BaIrSiO6 (P312) (+2% [11-20] uniaxial strain) was studied in r²SCAN+rVV10, where its atomic volume equals 14 Å³ per atom.
ordered Al0.25In0.75OCl (Fmm2) was studied in LDA, where its enthalpy of formation equals -1.9 eV/atom.
Within r²SCAN, Ta migration by the interstitial mechanism in BAs (zinc-blende, charge 0, unpaired electrons: 1) (remark: this method missed its lab check) is found to have a three-dimensional diffusion barrier of 3.16 eV.
Within r²SCAN, BaB6 (Pm-3m) is found to have an average second-order on-site IFC of Ba atoms of 120 N/m and an average second-order on-site IFC of B atoms of 326 N/m.
Within r²SCAN, Ti6IrTe2 (P-62m) is found to have an absorption cross section per particle volume (C_abs/V) for a small sphere immersed in water, 400 to 700 nm of 13 μm²/μm³ and an absorption cross section per particle volume (C_abs/V) for a small sphere immersed in water, 700 to 1350 nm of 4.0 μm²/μm³.
Within HSE, BaEuCu2S2F2 (P4mm) is found to have a calculated bandgap energy of 2.3 eV.
Pr2ZnPdO6 (P21/c) was studied in r²SCAN (remark: 4f levels left out), where its ΔE_hull equals 0.0 meV atom⁻¹ and its ρ equals 7.41 g/cm³.
Within r²SCAN, the (100) surface of CaCoSi2 (P21/m) (remark: on (100), nearest to Ca and Si) is found to have an energy barrier for dissociating gaseous NH3 on the surface (r²SCAN) of 0.07 eV, a NH3 dissociation barrier relative to the adsorbed molecule at the r2SCAN level of 0.94 eV, a NH3 dissociation TS energy (r2SCAN) of 0.07 eV and a DFT-r2SCAN energy of side-by-side NH3 dissociation products of -1.09 eV.
ZrPtP (P-6m2) was studied in r²SCAN, where its EFG tensor eigenvalue V_zz for Zr equals 1.14 ×10²¹ V/m², its asymmetry parameter of the electric field gradient at Zr equals 0.00, its magnitude of e²qQ/h at the Zr site equals 4.85 MHz, its highest Zr NQR frequency equals 1.45 MHz, its EFG tensor eigenvalue V_zz for P equals -2.60 ×10²¹ V/m² and its asymmetry parameter of the electric field gradient at P equals 0.00.
Ca3LaRhO6 (R-3c) (at 300 K) was studied in r²SCAN, where its lattice thermal conductivity κ_L of an individual 100 nm crystallite along the a axis equals 1.6 W m⁻¹ K⁻¹, its κ_L ∥ b (within one 100 nm grain) equals 1.6 W m⁻¹ K⁻¹ and its c-axis lattice thermal conductivity of a single 100 nm grain equals 2.5 W m⁻¹ K⁻¹.
Se substituting for Si at the C49-TiSi2(010)/Si(001) interface (0.84×10¹⁴ cm⁻²) was studied in r²SCAN (remark: an idealized interface; this method failed its lab check), where its ΔSBH for electrons (doped − undoped) equals 0.13 eV.
Within r²SCAN+rVV10, ZnGa2Br8 (C2/m) is found to have an energy separation between the two highest valence bands of 0.00 eV.
Within r²SCAN, Ba2AgAu7 (P-4m2) is found to have an absorption cross section per particle volume (C_abs/V) for a small sphere immersed in water, 400 to 700 nm of 27 μm²/μm³ and an absorption cross section per particle volume (C_abs/V) for a small sphere immersed in water, 700 to 1350 nm of 6.1 μm²/μm³.
Within r²SCAN, U2ZrS5 (Pnma) is found to have a calculated E_g (with SOC) of 0.00 eV.
A silver-site vacancy in La3AgO6 (P2/m) was studied in r²SCAN with HSE06 band edges, where its transition level ε(+3/+2) measured from the VBM equals 1.02 eV, its transition level ε(+3/+2) measured down from the CBM equals 1.45 eV, its transition level ε(0/-1) measured from the VBM equals 1.47 eV, its transition level ε(0/-1) measured down from the CBM equals 0.99 eV, its transition level ε(-1/-3) measured from the VBM equals 1.68 eV and its transition level ε(-1/-3) measured down from the CBM equals 0.79 eV.
Within r²SCAN, PbBi2TeO8 (Cmmm) is found to have a Bi 6p electron count per atom (filled states) of 1.2, a VBM-referenced center of mass of the occupied Bi 6p partial DOS of -4.81 eV, a Te 5s electron count per atom (filled states) of 0.7, a VBM-referenced center of mass of the occupied Te 5s partial DOS of -10.66 eV, a Te 5p electron count per atom (filled states) of 1.3 and a VBM-referenced center of mass of the occupied Te 5p partial DOS of -6.31 eV.